We ran r2SCAN meta-GGA on Y<sub>6</sub>Pt<sub>5</sub>Au (space group Cmmm) and found that its calculated electronic band gap E<sub>g</sub> with SOC included is 0.00 eV.
We ran PBEsol+DMFT at 600 K with a fixed double counting, paramagnetic on Ti<sub>5</sub>Co<sub>2</sub>NiC<sub>5</sub> (space group Pmma) (double counting: fixed, bands: pbesol, kelvin: 600) and found that its gap in the paramagnetic DMFT spectral function is 0.0 eV, its DMFT mass enhancement is 1.81, its γ per formula unit (DMFT) is 40.3 mJ/(mol K²), its maximum persistent local moment μ<sub>loc</sub> (one Cartesian component, paramagnetic DMFT) is 0.69 Bohr magnetons and its largest DMFT instantaneous local moment m<sub>inst</sub> along the spin quantisation axis is 1.57 Bohr magnetons.
We ran r2SCAN meta-GGA on Cu3NbTeSe3 (space group R3m) (at 300 K) and found that its median mean free path of heat-carrying phonons is 69 nm, its median v<sub>g</sub> of heat-carrying phonons is 1.9 km s⁻¹ and its median heat-carrier lifetime is 30 ps.
When Ba4Pt3O9 (space group P1) is calculated with r²SCAN shifted to the HSE06 gap, the long-wavelength refractive index is 2.19, the high-frequency dielectric constant is 4.82, the RI at 589 nm is 2.27, the birefringence in the long-wavelength limit is 0.181, the birefringence (λ = 589 nm) is 0.211 and the V-number is 22.
We ran PBE0 on Sc2GaAlN4 (space group I-4) and found that its calculated E<sub>g</sub> is 4.73 eV.
When K<sub>2</sub>PbPuTe<sub>4</sub> (space group P2/m) is calculated with r²SCAN+rVV10, the n(Pu 5f) per atom summed over filled states is 5.2, the VBM-referenced center of mass of the occupied Pu 5f partial DOS is -1.32 eV, the n(Te 5s) per atom summed over filled states is 1.7, the VBM-referenced center of mass of the occupied Te 5s partial DOS is -10.08 eV, the n(Te 5p) per atom summed over filled states is 4.6 and the VBM-referenced center of mass of the occupied Te 5p partial DOS is -1.51 eV.
We ran r²SCAN+rVV10 on CsGdZnSe<sub>3</sub> (space group Cmcm) (at 300 K) and found that its third- to second-order force ratio F<sub>3</sub>/F<sub>2</sub> in percent at classical thermal displacements is 21, its percent 4-phonon contribution to τ⁻¹ of heat-carrying phonons is 13 and its 100 × κ<sub>C</sub>/(κ<sub>P</sub> + κ<sub>C</sub>) is 5.
We ran HSE06 hybrid DFT on the PbSe<sub>2</sub> (110) surface (space group C2/m) (Se termination above Pb, from the bulk band edges) and found that its surface electron affinity (EA) is 4.45 eV.
We ran HSE06 hybrid DFT on Ca3Mn2O7 (space group Cmcm) and found that its maximum magnitude of the atomic-sphere moment μ(Mn) is 2.54 Bohr magnetons.
We ran r2SCAN meta-GGA on HoBi2O4I (space group P4/mmm) and found that its d<sub>NN</sub>(Bi–O) is 2.24 Å, its d<sub>NN</sub>(Ho–O) is 2.38 Å and its d<sub>NN</sub>(Bi–I) is 3.64 Å.
When Li2CeN2 (space group P-3m1) is calculated with r2SCAN meta-GGA, the compression modulus is 118 GPa.
When a (011)-oriented surface of rooseveltite (BiAsO<sub>4</sub>) (O termination above O and BiAs, from the bulk band edges) is calculated with HSE06 hybrid DFT, the surface electron affinity (EA) is 3.76 eV.